Calculated properties

Within DFT (r2SCAN), ReCoB (No. 62) is found to have an energy above the ground-state hull of 27 meV/atom, a cohesive energy E_c of 6.37 eV atom⁻¹, an electronic DOS g(E_F) of 0.62 per eV per atom, a γ_band of 4.38 mJ/(mol K²), a ρ_calc of 14.48 g/cm^3 and a formation enthalpy with spin-orbit coupling of -0.200 eV atom⁻¹.
Np2AmO6 (P-3m1) was studied in r2SCAN+U, where its energy above the ground-state hull equals 6 meV/atom, its electronic DOS g(E_F) equals 0.26 per eV per atom, its γ_band equals 5.49 mJ/(mol K²), its ρ_calc equals 11.32 g/cm^3 and its density of states at the Fermi level with spin-orbit coupling equals 0.31 per eV per atom.
HfRh2Si2 (I4/mmm) was studied in DFT (r2SCAN), where its energy above the ground-state hull equals 40 meV/atom, its cohesive energy E_c equals 6.29 eV atom⁻¹, its electronic DOS g(E_F) equals 0.34 per eV per atom, its γ_band equals 3.95 mJ/(mol K²), its ρ_calc equals 9.73 g/cm^3 and its formation enthalpy with spin-orbit coupling equals -0.966 eV atom⁻¹.
Ni6In2N (No. 123) was studied in DFT (r2SCAN), where its energy above the ground-state hull equals 38 meV/atom, its cohesive energy E_c equals 4.26 eV atom⁻¹, its electronic DOS g(E_F) equals 0.70 per eV per atom, its γ_band equals 14.85 mJ/(mol K²) and its ρ_calc equals 9.20 g/cm^3.
LuNbB4 (No. 191) was studied in DFT (r2SCAN), where its energy above the ground-state hull equals 0.0 meV/atom, its cohesive energy E_c equals 6.79 eV atom⁻¹, its electronic DOS g(E_F) equals 0.15 per eV per atom, its γ_band equals 2.22 mJ/(mol K²) and its ρ_calc equals 8.63 g/cm^3.
Within DFT (r2SCAN), YCrFe11 (No. 44) is found to have an energy above the ground-state hull of 26 meV/atom, a cohesive energy E_c of 4.51 eV atom⁻¹, an electronic DOS g(E_F) of 0.45 per eV per atom, a γ_band of 13.7 mJ/(mol K²) and a ρ_calc of 7.23 g/cm^3.
Ti2Pd9Te (No. 123) was studied in DFT (r2SCAN), where its energy above the ground-state hull equals 31 meV/atom, its cohesive energy E_c equals 4.56 eV atom⁻¹, its electronic DOS g(E_F) equals 0.50 per eV per atom, its γ_band equals 14.0 mJ/(mol K²), its ρ_calc equals 10.54 g/cm^3 and its formation enthalpy with spin-orbit coupling equals -0.506 eV atom⁻¹.
Sc6In2BO (No. 225) was studied in DFT (r2SCAN), where its energy above the ground-state hull equals 0.0 meV/atom, its cohesive energy E_c equals 4.94 eV atom⁻¹, its electronic DOS g(E_F) equals 0.40 per eV per atom, its γ_band equals 9.5 mJ/(mol K²) and its ρ_calc equals 4.64 g/cm^3.
NbMoGe (No. 62) was studied in DFT (r2SCAN), where its energy above the ground-state hull equals 59 meV/atom, its cohesive energy E_c equals 5.63 eV atom⁻¹, its electronic DOS g(E_F) equals 0.67 per eV per atom, its γ_band equals 4.74 mJ/(mol K²) and its ρ_calc equals 8.96 g/cm^3.
SrPd2Zn2 (No. 139) was studied in DFT (r2SCAN), where its energy above the ground-state hull equals 16 meV/atom, its cohesive energy E_c equals 3.18 eV atom⁻¹, its electronic DOS g(E_F) equals 0.33 per eV per atom, its γ_band equals 3.90 mJ/(mol K²) and its ρ_calc equals 7.27 g/cm^3.
Within DFT (r2SCAN), HfTaAlC (P-6m2) is found to have an energy above the ground-state hull of 33 meV/atom, a cohesive energy E_c of 7.07 eV atom⁻¹, an electronic DOS g(E_F) of 0.33 per eV per atom, a γ_band of 3.08 mJ/(mol K²), a ρ_calc of 10.85 g/cm^3 and a formation enthalpy with spin-orbit coupling of -0.697 eV atom⁻¹.
Within DFT (r2SCAN), Y3FeSn3 (No. 12) is found to have an energy above the ground-state hull of 83 meV/atom, a cohesive energy E_c of 4.48 eV atom⁻¹, an electronic DOS g(E_F) of 0.45 per eV per atom, a γ_band of 7.35 mJ/(mol K²), a ρ_calc of 6.39 g/cm^3 and a formation enthalpy with spin-orbit coupling of -0.650 eV atom⁻¹.
Ti2Pt3Cu4 (No. 12) was studied in DFT (r2SCAN), where its energy above the ground-state hull equals 56 meV/atom, its cohesive energy E_c equals 5.20 eV atom⁻¹, its electronic DOS g(E_F) equals 0.40 per eV per atom, its γ_band equals 8.55 mJ/(mol K²), its ρ_calc equals 12.62 g/cm^3 and its formation enthalpy with spin-orbit coupling equals -0.527 eV atom⁻¹.
BaAg2Al3 (No. 191) was studied in DFT (r2SCAN), where its energy above the ground-state hull equals 31 meV/atom, its cohesive energy E_c equals 3.35 eV atom⁻¹, its electronic DOS g(E_F) equals 0.32 per eV per atom, its γ_band equals 4.56 mJ/(mol K²) and its ρ_calc equals 5.59 g/cm^3.
Within DFT (r2SCAN), Ta8VC4S8 (No. 166) is found to have an energy above the ground-state hull of 9 meV/atom, a cohesive energy E_c of 6.92 eV atom⁻¹, an electronic DOS g(E_F) of 0.20 per eV per atom, a γ_band of 9.9 mJ/(mol K²), a ρ_calc of 9.13 g/cm^3 and a formation enthalpy with spin-orbit coupling of -1.083 eV atom⁻¹.
Within r2SCAN+rVV10, Cu2Br3 (Imm2) is found to have an energy above the ground-state hull of 22 meV/atom, a cohesive energy E_c of 2.93 eV atom⁻¹, an electronic DOS g(E_F) of 0.99 per eV per atom, a γ_band of 11.65 mJ/(mol K²) and a ρ_calc of 4.99 g/cm^3.
Within DFT (r2SCAN), HfNb2Ga (No. 63) is found to have an energy above the ground-state hull of 41 meV/atom, a cohesive energy E_c of 5.83 eV atom⁻¹, an electronic DOS g(E_F) of 0.80 per eV per atom, a γ_band of 7.56 mJ/(mol K²), a ρ_calc of 9.82 g/cm^3 and a formation enthalpy with spin-orbit coupling of -0.316 eV atom⁻¹.
Within DFT (r2SCAN), Hf6MnIr5 (No. 71) is found to have an energy above the ground-state hull of 85 meV/atom, a cohesive energy E_c of 7.25 eV atom⁻¹, an electronic DOS g(E_F) of 0.68 per eV per atom, a γ_band of 19.3 mJ/(mol K²), a ρ_calc of 16.78 g/cm^3 and a formation enthalpy with spin-orbit coupling of -0.835 eV atom⁻¹.
Y8GeTe4S3 (No. 166) was studied in r2SCAN+rVV10, where its energy above the ground-state hull equals 24 meV/atom, its cohesive energy E_c equals 5.46 eV atom⁻¹, its electronic DOS g(E_F) equals 0.41 per eV per atom, its γ_band equals 15.4 mJ/(mol K²), its ρ_calc equals 5.68 g/cm^3 and its formation enthalpy with spin-orbit coupling equals -1.826 eV atom⁻¹.
Within DFT (r2SCAN), Hf2ZrPt (P4/mmm) is found to have an energy above the ground-state hull of 74 meV/atom, a cohesive energy E_c of 6.59 eV atom⁻¹, an electronic DOS g(E_F) of 0.79 per eV per atom, a γ_band of 7.48 mJ/(mol K²), a ρ_calc of 13.23 g/cm^3 and a formation enthalpy with spin-orbit coupling of -0.564 eV atom⁻¹.
ScPdSn (No. 189) was studied in DFT (r2SCAN), where its energy above the ground-state hull equals 69 meV/atom, its cohesive energy E_c equals 4.61 eV atom⁻¹, its electronic DOS g(E_F) equals 0.59 per eV per atom, its γ_band equals 4.17 mJ/(mol K²), its ρ_calc equals 7.54 g/cm^3 and its formation enthalpy with spin-orbit coupling equals -0.808 eV atom⁻¹.
Hf2Fe3Ga4 (No. 69) was studied in DFT (r2SCAN), where its energy above the ground-state hull equals 21 meV/atom, its cohesive energy E_c equals 4.58 eV atom⁻¹, its electronic DOS g(E_F) equals 0.34 per eV per atom, its γ_band equals 7.11 mJ/(mol K²), its ρ_calc equals 9.92 g/cm^3 and its formation enthalpy with spin-orbit coupling equals -0.347 eV atom⁻¹.
Within DFT (r2SCAN), MoMnNi2P4 (Pmm2) is found to have an energy above the ground-state hull of 54 meV/atom, a cohesive energy E_c of 4.49 eV atom⁻¹, an electronic DOS g(E_F) of 0.28 per eV per atom, a γ_band of 5.36 mJ/(mol K²) and a ρ_calc of 6.27 g/cm^3.
Within DFT (r2SCAN), NbVInC (P-3m1) is found to have an energy above the ground-state hull of 17 meV/atom, a cohesive energy E_c of 5.74 eV atom⁻¹, an electronic DOS g(E_F) of 0.58 per eV per atom, a γ_band of 5.48 mJ/(mol K²) and a ρ_calc of 7.67 g/cm^3.